First-principles data

Crystal  Space group  Case  Theory  Remark  Result
Sr2NiAu  Amm2  -  r²SCAN  -  visible light transmittance of a 10 nm film 33 %; hyperbolic bandwidth 0.00 eV; mean imaginary dielectric constant ε₂ due to interband transitions at wavelengths of 800 to 2500 nm 20
FeGaIn  Pmmm  spin-polarized, FM  GGA-PBEsol  -  theoretical band-gap energy 0.0 eV
Sc2Co2Sn2C  C2/m  -  r²SCAN  -  mean Bader atomic volume of scandium 11.3 Å³; mean Bader atomic volume of cobalt 13.7 Å³; mean Bader atomic volume of tin 26.7 Å³; mean Bader atomic volume of carbon 13.2 Å³
anti-ThCr2Si2-type La2BiO2  -  -  r²SCAN  -  volume per atom 24 Å³ per atom
Pd(001) on a ScN(001) substrate  -  -  r²SCAN+rVV10 with HSE06 band edges  -  Φ_Bn 0.24 eV
Mg2MnSbO6  P1  -  r²SCAN+U  -  VB1–VB2 splitting in the spin channel of the VBM 0.94 eV
Ba2CaCuSb2F14  C2/c  -  r²SCAN+U  -  electric field gradient (EFG) V_zz at barium nuclei -8.77 ×10²¹ V/m²; asymmetry parameter of the electric field gradient at Ba 0.75; absolute value of the nuclear quadrupole coupling constant of barium 50.1 MHz; max. NQR freq. (Ba) 27.3 MHz; electric field gradient (EFG) V_zz at calcium nuclei -2.33 ×10²¹ V/m²; asymmetry parameter of the electric field gradient at Ca 0.69
Ta4Nb3Mo  P4/mmm  -  r²SCAN  -  N(E_F) including spin-orbit coupling 1.23 per eV per atom
C40 VSi2  P6222  -  DFT-LDA  -  electronic density of states near the Fermi level (within about 0.4 eV) 0.471 states/eV per atom
La3AgSiSe7  P63  Se-site Sb (Sb_{Se}) (site 1 of 3), on 1 of 28 sublattice sites  r²SCAN+D3(BJ)-ATM  -  total spin moment m_s of the cell 1 μ_B; maximum atom-resolved spin moment 0.235 μ_B
beta-MnB4O7  -  temp. 600 K  r²SCAN+U  -  median phonon MFP for thermal transport 35 nm; median speed of heat-carrying phonons 5.2 km s⁻¹; median lifetime of the phonons responsible for heat conduction 6.1 ps
RhBi2  P21/c  -  HSE06 with spin–orbit coupling  -  300 K undoped thermopower along the axis of third-highest σ 61 uV/K; 600 K undoped thermopower along the axis of third-highest σ 15 uV/K; 900 K undoped thermopower along the axis of third-highest σ -22 uV/K
Cu2BeSiS4  I-42m  Si-site P (P_{Si})  r²SCAN with HSE06 band edges  -  number of unpaired electrons per defect of charge +1 0.00; number of unpaired electrons per defect of charge 0 1; number of unpaired electrons per defect of charge -1 0.00; number of unpaired electrons per defect of charge -2 1
Cr2GaC  P63/mmc  -  AM05  -  elastic stiffness coefficient c33 377 GPa; elastic stiffness coefficient c44 149 GPa; elastic stiffness coefficient c66 135 GPa
TaB  Cmcm  (041) surface  r²SCAN  -  surface energy 3.6 J/m^2
Cd2GeSe4  I-42m  -  r²SCAN  -  mean clamped-ion dielectric constant 6.141; polarization-averaged long-wavelength refractive index 2.478
Y3Ir  Pnma  (001) slab, outermost layer 2 Y, subsurface Y  r²SCAN  -  scalar surface stress ½ Tr f (positive if tensile) 1.7 N/m
Cs2SnP2  Ibam  -  r²SCAN+rVV10 shifted to the HSE06 gap  -  theoretical absorption onset energy minus bandgap 0.36 eV; absorption threshold for vertical transitions at α = 10 μm⁻¹ 3.19 eV; α_dir(589 nm) 0.00 per μm; ideal solar cell efficiency η (thickness L = 0.5 μm, direct absorption) 11.0 %
HfLi3AuHg  P3m1  -  HSE  doubtful: the cell and its end members may not have kept one structure  mixing energy relative to HfAu4Hg and HfLi4Hg in the C2/m structure -238.4 meV atom⁻¹
Cu2ScGaSe4  I-42m  -  GGA-PBEsol  -  lowest ω_opt(Γ) (< 0 if imaginary) 45.68 1/cm
As2Se2S  C2/m  Se interstitial (Se_{i})  HSE  further charges may be stable  transition level (+4/+2) above E_v 0.02 eV; transition level (+4/+2) below E_c 1.09 eV; transition level (+2/0) above E_v 0.28 eV; transition level (+2/0) below E_c 0.83 eV
(NH4)2SrFe(CN)6·2H2O  C2/c  holes  r²SCAN with spin–orbit coupling  The holes are so heavy that they may hop rather than move in bands, which the calculation assumes  S (300 K, doping 1e+18 cm⁻³) 722 uV/K; S (300 K, doping 1e+19 cm⁻³) 523 uV/K; S (300 K, doping 1e+20 cm⁻³) 327 uV/K; S (300 K, doping 1e+21 cm⁻³) 145 uV/K
NaSnAsSe3  P21/m  -  r²SCAN+rVV10  -  enthalpy of formation -0.5 eV/atom
cubic LiRhO2  -  -  r²SCAN  without LO-TO splitting  maximum zone-center phonon frequency (no LO-TO splitting) 538 1/cm